DFT-r2SCAN run on technetium in copper at 500 K finished: intergranular segregation free energy = -0.299 eV, solute segregation energy at the strongest trapping site = -0.410 eV, ΔV per solute atom = 4.334 Å^3